Calculated properties

Formula, Symmetry, Functional, Remark, Relative energy E_rel (reference: P21/m ordering) [meV/atom]
rhombohedral CdSnSTe, "R3m, No. 160", DFT-HSE06, doubtful: it includes the strain energy of another functional's geometry, -1.461